{"formula": "orthorhombic WF₆", "xc": "r²SCAN+rVV10, harmonic, at constant volume", "molar heat capacity at constant volume at 298 K (harmonic, r²SCAN) [J/(mol K)]": 137.2}
{"formula": "Hf₃ZrO₈", "sg": "#111", "xc": "r²SCAN, harmonic, at constant volume", "molar heat capacity at constant volume at 298 K (harmonic, r²SCAN) [J/(mol K)]": 227}
{"formula": "Pt₈Ag", "sg": "#162", "xc": "r²SCAN, harmonic, at constant volume", "molar heat capacity at constant volume at 298 K (harmonic, r²SCAN) [J/(mol K)]": 217.8}
{"formula": "Ca₃(BO₃)₂", "sg": "#167", "xc": "r²SCAN, harmonic, at constant volume", "molar heat capacity at constant volume at 298 K (harmonic, r²SCAN) [J/(mol K)]": 185, "experiment": "heat capacity = 185 J/(mol K) (300 K)"}
{"formula": "Ba₃Hf₂O₇", "sg": "#139", "xc": "r²SCAN, harmonic, at constant volume", "molar heat capacity at constant volume at 298 K (harmonic, r²SCAN) [J/(mol K)]": 254}
{"formula": "AlHf₃N₂", "sg": "#194", "xc": "r²SCAN, harmonic, at constant volume", "molar heat capacity at constant volume at 298 K (harmonic, r²SCAN) [J/(mol K)]": 124.8}
{"formula": "calcite-type AlBO3", "sg": "R-3c", "xc": "r²SCAN, harmonic, at constant volume", "molar heat capacity at constant volume at 298 K (harmonic, r²SCAN) [J/(mol K)]": 69.0}
{"formula": "Ni₂Si₃", "sg": "#194", "xc": "r²SCAN, harmonic, at constant volume", "molar heat capacity at constant volume at 298 K (harmonic, r²SCAN) [J/(mol K)]": 107.5}
{"formula": "Y2MgGe2", "sg": "P4/mbm", "xc": "r²SCAN, harmonic, at constant volume", "molar heat capacity at constant volume at 298 K (harmonic, r²SCAN) [J/(mol K)]": 118.0}
{"formula": "ScAsS₃", "sg": "#11", "xc": "r²SCAN+rVV10, harmonic, at constant volume", "molar heat capacity at constant volume at 298 K (harmonic, r²SCAN) [J/(mol K)]": 113.0}
{"formula": "Pr₂MgNiO₆", "sg": "#159", "xc": "r²SCAN, harmonic, at constant volume", "molar heat capacity at constant volume at 298 K (harmonic, r²SCAN) [J/(mol K)]": 190}
{"formula": "CsNa₂CuAg₂Sb₂", "sg": "#12", "xc": "r²SCAN+rVV10, harmonic, at constant volume", "molar heat capacity at constant volume at 298 K (harmonic, r²SCAN) [J/(mol K)]": 194.4}
{"formula": "ZnSiO3", "sg": "R3c", "xc": "r²SCAN, harmonic, at constant volume", "molar heat capacity at constant volume at 298 K (harmonic, r²SCAN) [J/(mol K)]": 84.5, "experiment": "ZnSiO3 (monoclinic, C2/c): heat capacity = 84.8 J/(mol K) (298 K)"}
{"formula": "SrTi(BO3)2", "sg": "R-3", "xc": "r²SCAN, harmonic, at constant volume", "molar heat capacity at constant volume at 298 K (harmonic, r²SCAN) [J/(mol K)]": 159}
{"formula": "CaCu5-type ThNi₅", "xc": "r²SCAN, harmonic, at constant volume", "molar heat capacity at constant volume at 298 K (harmonic, r²SCAN) [J/(mol K)]": 139.8}
{"formula": "GaSiO₃", "sg": "#162", "xc": "r²SCAN, harmonic, at constant volume", "molar heat capacity at constant volume at 298 K (harmonic, r²SCAN) [J/(mol K)]": 79.5}
{"formula": "Pt₄HgZn₃", "sg": "#123", "xc": "r²SCAN, harmonic, at constant volume", "molar heat capacity at constant volume at 298 K (harmonic, r²SCAN) [J/(mol K)]": 192.8}
{"formula": "TbScSe₂", "sg": "#166", "xc": "r²SCAN, harmonic, at constant volume", "molar heat capacity at constant volume at 298 K (harmonic, r²SCAN) [J/(mol K)]": 95.6}
{"formula": "LiLa₃SnTe₃", "sg": "#11", "case": "element: Li", "xc": "r²SCAN, harmonic, at constant volume", "molar heat capacity at constant volume at 298 K (harmonic, r²SCAN) [J/(mol K)]": 195.2}
{"formula": "Ni₂Ga₃", "sg": "#164", "case": "element: Ni", "xc": "r²SCAN, harmonic, at constant volume", "molar heat capacity at constant volume at 298 K (harmonic, r²SCAN) [J/(mol K)]": 116.5}
{"formula": "MgAl₂SiAs₄", "sg": "#121", "xc": "r²SCAN, harmonic, at constant volume", "molar heat capacity at constant volume at 298 K (harmonic, r²SCAN) [J/(mol K)]": 176.0}
{"formula": "YSb₃Se₆", "sg": "#11", "xc": "r²SCAN+rVV10, harmonic, at constant volume", "molar heat capacity at constant volume at 298 K (harmonic, r²SCAN) [J/(mol K)]": 241}
{"formula": "Hf₅Sn₃", "sg": "#193", "xc": "r²SCAN, harmonic, at constant volume", "molar heat capacity at constant volume at 298 K (harmonic, r²SCAN) [J/(mol K)]": 192.8}
{"formula": "Zn₄Ta₂O₉", "sg": "#165", "case": "element: Zn", "xc": "r²SCAN, harmonic, at constant volume", "molar heat capacity at constant volume at 298 K (harmonic, r²SCAN) [J/(mol K)]": 294}